Task: estimate the r²SCAN+U result for Mo2FeLiO8 (P-1, no. 2).
Answer: mean atomic spin moment of iron including its induced spin density 5 μB

Q: What does r2SCAN meta-GGA give for BeZn3Te4 (P-43m, no. 215)?
A: The mass per unit volume is 5.50 g/cm³, the decomposition energy (negative if stable) is 12 meV per atom and the cohesive energy Ec is 2.69 eV/atom.